With AM05, we obtain for Sn3Si4C3 (space group R3m) (+2% biaxial strain in the (0001) plane) (remark: doubtful) an electronic density of states near the Fermi level (within about 0.2 eV) of 0.147 states/eV per atom.

Calculations on zinc fluoride (space group I-42d) with hybrid DFT (HSE06) yield a net magnetic moment μ of 0.00 μ_B/atom.

With DFT-PBEsol, we obtain for Y3Bi5O4 (space group C2) an electronic density of states near the Fermi level (within about 0.4 eV) of 0.391 states/eV per atom.

Calculations on Ti2MnPdPt2Al2 (space group P-4m2) with DFT (r2SCAN) yield an electronic density of states N(EF) with SO coupling of 0.52 per eV per atom.

Calculations on ZrTaC (space group F-43m) with DFT (r2SCAN) yield a ΔHf of -0.58 eV atom⁻¹.

Calculations on C8H24N6NiO4 (space group P-1) with r²SCAN+rVV10 yield a local magnetic moment on Ni of 1.56 μ_B.

Calculations on Ti4Ga2CN (space group P-3m1) with PET-MAD-S 1.6 (machine-learned potential) yield a minimum optical phonon frequency ω_min at the Γ point (imaginary modes negative) of 94.56 cm-1.

With DFT (r2SCAN), we obtain for HfBe2 (space group P6/mmm) a CIE 1976 lightness of 79, a CIELAB a* (+ red, − green) of 0.00, a CIELAB b* of 19 and a CIELAB chroma of 19.

With DFT (r2SCAN), we obtain for Rh4Sn3As (space group Pm) (remark: metallic, and in good metals electrons carry most of the heat) a ratio of bulk modulus to shear modulus of 2.96, a longitudinal sound velocity of 4.54 km s⁻¹, a transverse sound velocity of 2.19 km s⁻¹, a mean sound speed of 2.46 km s⁻¹, a T_Debye of 281 K and a minimum lattice contribution to the thermal conductivity of 0.73 W/(m K).

Calculations on CaCuScTe2Se (space group Cmcm) with DFT (r2SCAN) yield a me* along a of 0.39 m_e, an electron effective mass along b of 0.84 m_e and an electron effective mass along c of 1.1 m_e.

With DFT (r2SCAN), we obtain for Mg4Ag2Ga5 (space group P2/m) a hyperbolic spectral bandwidth Δ(ħω) of 0.00 eV and an interband ε2 averaged over 800–2500 nm of 71.

With r²SCAN with HSE06 band edges, we obtain for the K vacancy in K2Sn(NH2)6 (space group R-3) (remark: further charges may be stable) a (0/-) defect level above the top of the valence band of 1.77 eV and a (0/-) defect level below the bottom of the conduction band of 2.07 eV.